DFT results

Q: What does PET-MAD-S 1.6 (machine-learned potential) give for tetragonal LuScP2 (space group P4/mmm, No. 123)?
A: The cell volume V (4 atoms) is 79.69 Å³.

Task: estimate the r2SCAN+rVV10 result for orthorhombic TlBaVO4 (space group Pnma, No. 62).
Answer: cell volume 477.4 Å³ and number of formula units Z 4

Task: estimate the HISS+SOC result for monoclinic Cu2HgSiSe2Te2 (space group C2, No. 5).
Answer: unit cell volume (16 atoms) 400.6 Å³

Task: estimate the vdW-DF-cx result for NaAu3ZrSe2S2 (space group Cmm2).
Answer: unit-cell volume (Z = 2) 456.5 Å³ and volume per atom 25.36 Å³

Q: What does HSE06 hybrid DFT give for Ga3P2Sb (space group Cm)?
A: The unit-cell volume is 552.7 Å³, the number of formula units Z is 4 and the volume per atom is 23.03 Å³.

Task: estimate the GFN1-xTB (tight binding) result for In2GaAlN4 (space group P-42m).
Answer: volume of the conventional unit cell 117.4 Å³ and number of formula units Z 1

Q: What does MACE-MPA-0 (machine-learned potential) give for titania-B?
A: The volume of the unit cell (Z = 8) is 295.3 Å³ and the volume per atom is 12.31 Å³.

Task: estimate the HISS result for orthorhombic Ta2NbW6Al3 (space group Immm, No. 71) (remark: doubtful: it relaxed to a cell whose proportions differ from the given one's by over 8%).
Answer: volume of the conventional unit cell (24 atoms) 387.6 Å³

Task: estimate the r2SCAN meta-GGA result for monoclinic NaTlBaO3 (space group C2/c, No. 15).
Answer: unit-cell volume 390.7 Å³ and number of atoms in the cell 24

Q: What does r2SCAN meta-GGA give for tetragonal PaSc3Ru3 (space group I4mm, No. 107)?
A: The volume of the conventional unit cell is 264.9 Å³ and the number of atoms in the cell is 14.

Q: What does DFT (PBE) give for Sr3HfSnO7 (space group I4mm)?
A: The unit cell volume is 359.1 Å³ and the number of atoms in the cell is 24.

Q: What does DFT-LDA give for monoclinic Ga3Al3AsSb5 (space group Cm, No. 8)?
A: The unit-cell volume (Z = 2) is 650.6 Å³ and the volume per atom is 27.11 Å³.

Q: What does r2SCAN meta-GGA give for Y2BiGaO7 (space group Imma)?
A: The unit-cell volume (44 atoms) is 554.8 Å³ and the volume per atom is 12.61 Å³.

Q: What does r2SCAN meta-GGA give for HfSnGe4Si2O16 (space group C2/m)?
A: The cell volume is 463.2 Å³ and the number of formula units Z is 2.

Q: What does r2SCAN meta-GGA give for cubic cesium hexachloroniobate(V) (space group F-43m, No. 216)?
A: The unit cell volume (Z = 4) is 1110 Å³.

Q: What does EAM (force field) give for AgCoAl (space group R3m) (remark: doubtful: it relaxed to a cell whose proportions differ from the given one's by over 8%)?
A: The cell volume (hexagonal axes, 9 atoms) is 134.0 Å³ and the volume per atom is 14.88 Å³.

Task: estimate the Stillinger-Weber (force field) result for coloradoite (mercuric telluride).
Answer: unit cell volume (8 atoms) 269.6 Å³

Task: estimate the r2SCAN meta-GGA result for NiPd4 (space group R-3m).
Answer: volume of the conventional unit cell (hexagonal axes) 214.0 Å³ and number of formula units Z 3

Q: What does HISS give for SrSiAs2 (space group I-42d)?
A: The unit cell volume (Z = 4) is 405.1 Å³.

Q: What does r2SCAN meta-GGA give for chalcopyrite copper indium telluride?
A: The unit cell volume (Z = 4) is 485.0 Å³.

Task: estimate the DFT (PBEsol) result for tetragonal WCu4 (space group I4/mmm, No. 139).
Answer: unit cell volume (10 atoms) 122.6 Å³ and volume per atom 12.26 Å³

Task: estimate the MACE-MPA-0+D3(BJ) (machine-learned potential) result for monoclinic ZrPtS4 (space group P2/m, No. 10).
Answer: unit-cell volume (6 atoms) 121.7 Å³ and volume per atom 20.29 Å³

Task: estimate the PET-OMAD-S (machine-learned potential) result for monoclinic digallium tritelluride (space group Cc, No. 9).
Answer: unit cell volume (Z = 4) 610.1 Å³

Q: What does PET-OMAD-S (machine-learned potential) give for cubic PtAgZn2 (space group Fm-3m, No. 225)?
A: The volume of the unit cell (Z = 4) is 230.8 Å³.